At the DFT (r2SCAN) level, TaPt6In (P4/mmm) shows an absolute value of eQV_zz/h at the indium nucleus of 56.8 MHz and a highest In NQR frequency of 9.47 MHz.
According to DFT (r2SCAN), Cu3 In1 Pd12 (P4/mmm, No. 123) has a G of 45.7 GPa, a Young modulus of 126 GPa, a Poisson's coefficient ν of 0.38, a density of 11.3 g/cm^3, a bulk modulus of 174 GPa and a universal anisotropy factor A_U of 1.3.
At the r²SCAN+SOC level, Se4 Te1 Zn5 (R3m, No. 160) (remark: The undoped crystal's own electrons and holes change the coefficient by 10 μV/K or more up to 10¹⁸ per cm³ at 900 K, and the second set's often at heavier doping and lower temperature too. Those values hang on the gap, and on giving electrons and holes the same relaxation time. r2SCAN usually makes a gap too narrow. HSE06 gives these bands a gap of 1.17 eV) shows an intrinsic S at T = 600 K (DOS scattering model) of -584 uV/K and an intrinsic S at T = 900 K (DOS scattering model) of -404 uV/K.
According to DFT (r2SCAN), At1 Ca2 N1 (P63/mmc, No. 194) has an electron band mass of 0.26 m_e.
According to SevenNet-0 (machine-learned potential), F8 Y2 Zn1 (C2/m, No. 12) has a lowest ω_opt(Γ) (< 0 if imaginary) of 96.32 cm-1.
According to hybrid DFT (HSE06), Li6TeS2 (I4/mmm) has a computed direct band gap of 3.47 eV, a computed band gap including spin-orbit coupling of 3.06 eV and a computed direct band gap with SOC of 3.22 eV.
According to r²SCAN+rVV10, the Sc (0001)/LaScO3 (100) interface (remark: this method failed a lab check: a work of adhesion's change between two substrates) has an interfacial work of separation of 2.07 J/m², a work of adhesion (limited to the metal's work of cohesion) of 2.07 J/m² and a contact angle (CA) of 68 deg.
At the DFT (r2SCAN) level, As1 Co1 Zn1 (P4/nmm, No. 129) shows a plasma frequency of 3.26 eV, a Fermi velocity v_F (rms) of 4.01 ×10⁵ m/s, a ρλ of 19.3 ×10⁻¹⁶ Ω m², a smallest intraband plasma frequency of 1.44 eV, a Drude plasma energy (maximum over directions) of 3.85 eV and an electrical resistivity times electron mean free path (ρ·λ) for transport along the best axis of 13.9 ×10⁻¹⁶ Ω m².
According to r²SCAN+U+rVV10, (NH4)2V3O8 (P4bm) has a fully spin-polarised energy range at the top of the valence band of 2.12 eV and a conduction band edge splitting ΔE_c between spin channels of 0.04 eV.
According to DFT (r2SCAN), Au1 N2 S1 Ti4 (P-6m2, No. 187) has a D(E_F) of 0.71 per eV per atom.
According to DFT (r2SCAN), RbCmO2 (R-3m, No. 166) has a 4p-projected electron count per Rb site in the occupied bands of 5.9, a centre of gravity of the occupied Rb 4p states with respect to the top of the valence band of -11.27 eV, a number of electrons in occupied 6d states per curium atom of 1.2, an occupied Cm 6d band center relative to the VBM of -2.92 eV, a number of electrons in occupied 5f states per curium atom of 7.1 and an occupied Cm 5f band center relative to the VBM of -1.22 eV.
According to hybrid DFT (HSE06), AlPS4 (P21/c) has a computed direct band gap of 3.45 eV and a computed band gap including spin-orbit coupling of 3.43 eV.
According to r²SCAN+rVV10 shifted to the HSE06 gap, CeBrCl3 (C2/m) has a computed absorption onset relative to the band gap of 0.16 eV, an E_onset (direct absorption, α = 10/μm) of 2.11 eV, an α at 589 nm (direct transitions only) of 9.7 per μm and a photovoltaic efficiency limit of a 0.5 μm film from direct optical transitions of 22.8 %.
At the DFT (r2SCAN) level, LaScS3 (Pnma) (at 300 K) shows a lattice thermal conductivity along the a axis of 1.5 W/(m·K), a LTC along the b-axis of 2.9 W/(m·K) and a lattice thermal conductivity along [001] of 1.7 W/(m·K).
At the AM05 level, Nb substituting for Si (Nb(Si)) in orthorhombic platinum silicide (Pnma, No. 62) (1 in every 16 substituted) shows a density of electronic states g(E) within roughly 0.4 eV on either side of the Fermi level of 0.308 states/eV per atom.
At the hybrid DFT (HSE06) level, F on O's site next to Hf on Y's site in cubic Y2O3 (Ia-3) shows a binding energy for (F(O)-Hf(Y)) (q = +2) formed from F(O) (q = +1) + Hf(Y) (q = +1) (positive if bound) of -0.42 eV, a binding energy for (F(O)-Hf(Y)) (q = 0) formed from F(O) (q = -1) + Hf(Y) (q = +1) (positive if bound) of 0.44 eV, a binding energy for (F(O)-Hf(Y)) (q = -1) formed from F(O) (q = -1) + Hf(Y) (q = 0) (positive if bound) of 0.26 eV and a binding energy for (F(O)-Hf(Y)) (q = -2) formed from F(O) (q = -1) + Hf(Y) (q = -1) (positive if bound) of 0.15 eV.
At the DFT (r2SCAN) level, Cu1 Ir1 Mg3 Y3 Zn1 (P-6, No. 174) shows a plasma frequency of 3.65 eV, a Fermi velocity v_F (rms) of 3.58 ×10⁵ m/s, a ρλ of 15.0 ×10⁻¹⁶ Ω m², a smallest intraband plasma frequency of 3.10 eV, a Drude plasma energy (maximum over directions) of 4.55 eV and an electrical resistivity times electron mean free path (ρ·λ) for transport along the best axis of 9.36 ×10⁻¹⁶ Ω m².
At the r²SCAN+rVV10 level, Ba2 In1 La1 Te5 (Cmc21, No. 36) shows a G of 17.0 GPa, a Young modulus of 43.2 GPa, a Poisson's coefficient ν of 0.27, a density of 5.75 g/cm^3, a bulk modulus of 30.9 GPa and a universal anisotropy factor A_U of 0.70.
At the r²SCAN+SOC level, hole carriers in Ag2 Ba1 S2 Se2 Sn1 (C2, No. 5) (remark: The undoped crystal's own electrons and holes change the coefficient by 10 μV/K or more up to 10¹⁸ per cm³ at 900 K, and the second set's often at heavier doping and lower temperature too. Those values hang on the gap, and on giving electrons and holes the same relaxation time. r2SCAN usually makes a gap too narrow. HSE06 gives these bands a gap of 1.14 eV) shows a thermopower at 600 K for a doping level of 1e+18 cm⁻³ of 480 uV/K, a thermopower at 600 K for a doping level of 1e+19 cm⁻³ of 290 uV/K and a thermopower at 600 K for a doping level of 1e+20 cm⁻³ of 119 uV/K.
According to r²SCAN+rVV10, C13H13N3O2 (P21) has an energy separation between the two highest valence bands of 0.00 eV.
According to DFT (r2SCAN), Ir1 Rh1 Ru1 V1 (Pmmm, No. 47) has a principal EFG component V_zz at the V site of -0.57 ×10²¹ V/m², a η of the EFG at V of 0.15, an absolute value of eQV_zz/h at the vanadium nucleus of 0.716 MHz, a highest V NQR frequency of 0.153 MHz and a η of the EFG at Ru of 0.98.
At the DFT (r2SCAN) level, Al45 V7 (100) (C2/m, No. 12) (terminated by a half-occupied layer of V over Al) shows a work function φ of 4.06 eV.
According to DFT (r2SCAN), NiPt (Cmcm) has a V/N of 13.3 Å3/atom.
At the DFT (r2SCAN) level, Ti2CoGa3 (P63/mmc) shows a mean Bader basin volume V_Bader of Ti of 11.9 Å3, a mean Bader basin volume V_Bader of Co of 14.7 Å3 and a mean Bader basin volume V_Bader of Ga of 15.9 Å3.